Computed values

cubic InPb (Pm-3m); DFT-PBEsol; unit cell volume (Z = 1) 55.86 Å³